DFT results

When RuSr2H6 in Fm-3m, No. 225 is calculated with r²SCAN+D3(BJ)-ATM, the volume of the unit cell is 431.2 Å³ and the number of atoms in the cell is 36.